Computed values

crystal, symmetry, system, theory, remark, formation energy with the Fermi level at midgap [eV]
Al₅C₃N, "P6₃mc, No. 186", "vacant C site, site 2b at 1/3 2/3 0.98, in the growth that favours it most", r2SCAN with HSE06 band edges, further charges may be stable, 0.92
pectolite (NaCa₂Si₃O₉H), -, "La dopant on a Ca site, site 2i at 0.36 0.9 0.14, in the growth that favours it most", r2SCAN with HSE06 band edges, further charges may be stable, 0.69
SnCd₂GeP₄, "I4̄, No. 82", "Li dopant on a Cd site, site 2c at 0 0.5 0.25, in the growth that favours it most", r2SCAN with HSE06 band edges, -, 0.43
Nb₂O₁₄S₃, "Pna2₁, No. 33", "F dopant on an O site, site 4a at 0.12 0.65 0.23, in the growth that favours it most", r2SCAN with HSE06 band edges, -, -0.30
alpha-AgI₃O₈, -, "Cu interstitial, in equilibrium with the phases into which the crystal would decompose", r2SCAN with HSE06 band edges, -, 2.44
ZnCu₂SiTeS₃, "Cm, No. 8", "Mg dopant on a Cu site, in the growth that favours it most", r2SCAN with HSE06 band edges, further charges may be stable, 1.23
SrZr4(AsO4)6, R-3, "O vacancy, site 18f at 0.01 0.18 0.09, in the growth that favours it most", r2SCAN with HSE06 band edges, further charges may be stable, 1.37
KRbS, "Pnma, No. 62", "Ba dopant on a Rb site, in the growth that favours it most", r2SCAN+rVV10 with HSE06 band edges, -, -0.33